{"compound": "MgCoMn3O8", "space_group": "C2/m", "method": "r²SCAN+U", "field gradient Vzz (Mg) [×10²¹ V/m²]": -1.37, "field gradient's asymmetry (Mg)": 0.05, "quadrupole coupling size (Mg) [MHz]": 6.61, "highest NQR line (Mg) [MHz]": 1.98, "field gradient Vzz (Co) [×10²¹ V/m²]": -2.64, "field gradient's asymmetry (Co)": 0.35}
{"compound": "Ba2TlVO6", "space_group": "R-3", "method": "HSE06", "remark": "doubtful", "calculated smallest direct gap [eV]": 2.780, "hole mass (harmonic mean over directions) [m_e]": 0.708}
{"compound": "LiAgAl₂Te₄", "space_group": "Pc", "method": "r²SCAN+rVV10", "density [g/cm³]": 4.71, "energy above competing phases [meV/atom]": 3, "cohesive energy [eV/atom]": 3.40}
{"compound": "Tl3PO4", "space_group": "P63", "system": "(10-10) surface, ending in Tl over O, from the bulk band edges", "method": "HSE06", "surface ionization energy [eV]": 5.49}
{"compound": "ordered NiGe₀.₁₂₅Si₀.₈₇₅", "space_group": "P-1", "system": "temperature: 300 K", "method": "r²SCAN", "remark": "metallic, and in good metals electrons carry most of the heat; the lattice part leaves out scattering by electrons, so may be too high", "lattice thermal conductivity [W/(m K)]": 7.4, "isotopically pure lattice thermal conductivity [W/(m K)]": 7.5, "lattice thermal conductivity in 100 nm grains [W/(m K)]": 4.9, "lattice thermal diffusivity [mm²/s]": 2.5, "isochoric heat capacity [MJ/(m³ K)]": 3.01, "heat capacity weighted anharmonic linewidth percent of frequency": 1.1}
{"compound": "Sr2TaVO6", "space_group": "I4/m", "method": "r²SCAN+U", "shear modulus [GPa]": 95.9, "Young's modulus [GPa]": 243, "Poisson ratio": 0.27, "density [g/cm³]": 6.71, "hydrostatic bulk modulus [GPa]": 173, "universal anisotropy index": 0.20}
{"compound": "SrGe(PO₄)₂", "space_group": "C2/m", "method": "r²SCAN", "bulk over shear modulus": 1.45, "longitudinal sound speed [km/s]": 6.50, "transverse sound speed [km/s]": 3.90, "mean sound speed [km/s]": 4.31, "Debye temperature [K]": 558, "minimum lattice thermal conductivity [W/(m K)]": 1.5}
{"compound": "Ru₆Ga₅Sn", "space_group": "Cmmm", "method": "r²SCAN", "volume [Å³ per atom]": 14.0}
{"compound": "chalcopyrite CuGaS2", "space_group": "I-42d", "system": "(110) surface", "method": "r²SCAN+rVV10", "surface semilocal electron affinity [eV]": 3.97, "surface semilocal ionisation energy [eV]": 5.38}
{"compound": "GdRu₂Si₂", "space_group": "I4/mmm", "method": "LDA+U", "volume [Å³ per atom]": 16.1}
{"compound": "SrCaAuAg", "space_group": "Amm2", "method": "PBEsol", "lowest optical phonon at the zone centre (negative if imaginary) [cm⁻¹]": 69.85, "electron-phonon coupling constant λ": 0.254, "electrons' mean free path at 300 K [nm]": 11.79}
{"compound": "TlBiS₂ (thallium bismuth sulfide)", "space_group": "R-3m", "system": "native bismuth interstitial (Biᵢ), Δμ at the growth limit of lowest defect ΔH_f", "method": "r²SCAN+rVV10 with HSE06 band edges", "remark": "further charges may be stable", "formation energy with Fermi level in mid gap [eV]": 1.73}
{"compound": "Ba2Cu2AlF11", "space_group": "P32", "method": "r²SCAN", "bulk over shear modulus": 2.43, "longitudinal sound speed [km/s]": 4.45, "transverse sound speed [km/s]": 2.29, "mean sound speed [km/s]": 2.57, "Debye temperature [K]": 320, "minimum lattice thermal conductivity [W/(m K)]": 0.88}
{"compound": "amorphous Ge27Te36Se27S10", "method": "r²SCAN+rVV10", "remark": "a learned potential made the glass", "density [g/cm³]": 4.64}
{"compound": "NbCo₂Sn", "space_group": "Pmma", "system": "neutral niobium-site vacancy (VNb) (14-fold site), 32-atom simulation cell, with respect to the elemental phases", "method": "LDA", "remark": "doubtful: it includes the strain energy of another functional's geometry", "formation energy [eV]": 1.22}
{"compound": "Y₂Au₄Zn", "space_group": "C2/m", "method": "r²SCAN", "nearest neighbours (Au–Zn) [Å]": 2.53, "nearest neighbours (Au–Au) [Å]": 2.83, "nearest neighbours (Y–Au) [Å]": 2.90}